Computed values

Task: estimate the r²SCAN result for Al1 Ir5 Mg2 Si2 in P4/mbm, No. 127.
Answer: volume-specific absorption cross-section σ_abs/V of a small sphere in H₂O (400–700 nm) 20 μm²/μm³ and volume-specific absorption cross-section σ_abs/V of a small sphere in H₂O (700–1350 nm) 5.5 μm²/μm³

Q: What does r²SCAN give for Ca2 Cu7 Zn3 in P2/m, No. 10?
A: The volume-specific absorption cross-section σ_abs/V of a small sphere in H₂O (400–700 nm) is 31 μm²/μm³ and the volume-specific absorption cross-section σ_abs/V of a small sphere in H₂O (700–1350 nm) is 2.0 μm²/μm³.

Task: estimate the r²SCAN result for Ti3N in R-3c.
Answer: volume-specific absorption cross-section σ_abs/V of a small sphere in H₂O (400–700 nm) 15 μm²/μm³ and volume-specific absorption cross-section σ_abs/V of a small sphere in H₂O (700–1350 nm) 4.5 μm²/μm³

Task: estimate the r²SCAN result for Ag4 F1 S2 in Cmcm, No. 63.
Answer: volume-specific absorption cross-section σ_abs/V of a small sphere in H₂O (400–700 nm) 9.5 μm²/μm³ and volume-specific absorption cross-section σ_abs/V of a small sphere in H₂O (700–1350 nm) 15 μm²/μm³

Task: estimate the r2SCAN+rVV10 result for Bi3 In2 Mg2 in P-1, No. 2.
Answer: volume-specific absorption cross-section σ_abs/V of a small sphere in H₂O (400–700 nm) 12 μm²/μm³ and volume-specific absorption cross-section σ_abs/V of a small sphere in H₂O (700–1350 nm) 3.1 μm²/μm³

Task: estimate the r²SCAN result for Cu1 La8 Si2 in C2/m, No. 12.
Answer: volume-specific absorption cross-section σ_abs/V of a small sphere in H₂O (400–700 nm) 17 μm²/μm³ and volume-specific absorption cross-section σ_abs/V of a small sphere in H₂O (700–1350 nm) 4.4 μm²/μm³

Q: What does r²SCAN give for In5 Rh2 in C2/m, No. 12?
A: The volume-specific absorption cross-section σ_abs/V of a small sphere in H₂O (400–700 nm) is 14 μm²/μm³ and the volume-specific absorption cross-section σ_abs/V of a small sphere in H₂O (700–1350 nm) is 4.5 μm²/μm³.

Q: What does r²SCAN give for TaNi2Cu in Pmmn?
A: The volume-specific absorption cross-section σ_abs/V of a small sphere in H₂O (400–700 nm) is 9.6 μm²/μm³ and the volume-specific absorption cross-section σ_abs/V of a small sphere in H₂O (700–1350 nm) is 4.0 μm²/μm³.

Task: estimate the r²SCAN result for Ga2 Mg3 Zn4 in C2/m, No. 12.
Answer: volume-specific absorption cross-section σ_abs/V of a small sphere in H₂O (400–700 nm) 7.4 μm²/μm³ and volume-specific absorption cross-section σ_abs/V of a small sphere in H₂O (700–1350 nm) 3.5 μm²/μm³

Task: estimate the r²SCAN result for N1 Pd1 Ti3 in Imma, No. 74.
Answer: volume-specific absorption cross-section σ_abs/V of a small sphere in H₂O (400–700 nm) 14 μm²/μm³ and volume-specific absorption cross-section σ_abs/V of a small sphere in H₂O (700–1350 nm) 5.0 μm²/μm³

Task: estimate the r²SCAN result for Sc3Ru2Pd in P4/mmm.
Answer: volume-specific absorption cross-section σ_abs/V of a small sphere in H₂O (400–700 nm) 17 μm²/μm³ and volume-specific absorption cross-section σ_abs/V of a small sphere in H₂O (700–1350 nm) 6.2 μm²/μm³

Task: estimate the r²SCAN result for La2Pd5Sn in I4mm.
Answer: volume-specific absorption cross-section σ_abs/V of a small sphere in H₂O (400–700 nm) 17 μm²/μm³ and volume-specific absorption cross-section σ_abs/V of a small sphere in H₂O (700–1350 nm) 4.5 μm²/μm³

Q: What does r²SCAN give for Ge1 Rh2 Y1 in P6₃/mmc, No. 194?
A: The volume-specific absorption cross-section σ_abs/V of a small sphere in H₂O (400–700 nm) is 18 μm²/μm³ and the volume-specific absorption cross-section σ_abs/V of a small sphere in H₂O (700–1350 nm) is 3.5 μm²/μm³.

Task: estimate the r²SCAN result for As2 Ca1 Ni3 in C2/m, No. 12.
Answer: volume-specific absorption cross-section σ_abs/V of a small sphere in H₂O (400–700 nm) 23 μm²/μm³ and volume-specific absorption cross-section σ_abs/V of a small sphere in H₂O (700–1350 nm) 8.1 μm²/μm³

Q: What does r²SCAN give for Mn3 Rh4 Si1 in I4/mmm, No. 139?
A: The volume-specific absorption cross-section σ_abs/V of a small sphere in H₂O (400–700 nm) is 15 μm²/μm³ and the volume-specific absorption cross-section σ_abs/V of a small sphere in H₂O (700–1350 nm) is 4.8 μm²/μm³.

Task: estimate the r²SCAN result for C1 Ga1 Mo1 Nb1 in P6₃mc, No. 186.
Answer: volume-specific absorption cross-section σ_abs/V of a small sphere in H₂O (400–700 nm) 12 μm²/μm³ and volume-specific absorption cross-section σ_abs/V of a small sphere in H₂O (700–1350 nm) 4.8 μm²/μm³

Task: estimate the r²SCAN result for AgGa5 in Cmmm.
Answer: volume-specific absorption cross-section σ_abs/V of a small sphere in H₂O (400–700 nm) 3.4 μm²/μm³ and volume-specific absorption cross-section σ_abs/V of a small sphere in H₂O (700–1350 nm) 0.97 μm²/μm³

Q: What does r²SCAN give for Cr2 Fe3 Ge2 in R3m, No. 160?
A: The volume-specific absorption cross-section σ_abs/V of a small sphere in H₂O (400–700 nm) is 14 μm²/μm³ and the volume-specific absorption cross-section σ_abs/V of a small sphere in H₂O (700–1350 nm) is 4.3 μm²/μm³.

Task: estimate the r²SCAN result for Pd5 Pt1 Sc4 in C2/m, No. 12.
Answer: volume-specific absorption cross-section σ_abs/V of a small sphere in H₂O (400–700 nm) 20 μm²/μm³ and volume-specific absorption cross-section σ_abs/V of a small sphere in H₂O (700–1350 nm) 7.0 μm²/μm³

Q: What does r²SCAN give for Au7 Ca2 Ge1 in P-4m2, No. 115?
A: The volume-specific absorption cross-section σ_abs/V of a small sphere in H₂O (400–700 nm) is 27 μm²/μm³ and the volume-specific absorption cross-section σ_abs/V of a small sphere in H₂O (700–1350 nm) is 4.3 μm²/μm³.

Q: What does r²SCAN give for S4 Y6 Zn1 in Cmcm, No. 63?
A: The volume-specific absorption cross-section σ_abs/V of a small sphere in H₂O (400–700 nm) is 34 μm²/μm³ and the volume-specific absorption cross-section σ_abs/V of a small sphere in H₂O (700–1350 nm) is 7.3 μm²/μm³.

Q: What does r²SCAN give for In1 Mg4 Pd1 in I4/mcm, No. 140?
A: The volume-specific absorption cross-section σ_abs/V of a small sphere in H₂O (400–700 nm) is 17 μm²/μm³ and the volume-specific absorption cross-section σ_abs/V of a small sphere in H₂O (700–1350 nm) is 2.4 μm²/μm³.

Task: estimate the r²SCAN result for As1 Ge1 Pd5 in P4/mmm, No. 123.
Answer: volume-specific absorption cross-section σ_abs/V of a small sphere in H₂O (400–700 nm) 16 μm²/μm³ and volume-specific absorption cross-section σ_abs/V of a small sphere in H₂O (700–1350 nm) 3.8 μm²/μm³

Q: What does r²SCAN give for Mg6AgAl2 in P-62m?
A: The volume-specific absorption cross-section σ_abs/V of a small sphere in H₂O (400–700 nm) is 6.5 μm²/μm³ and the volume-specific absorption cross-section σ_abs/V of a small sphere in H₂O (700–1350 nm) is 1.7 μm²/μm³.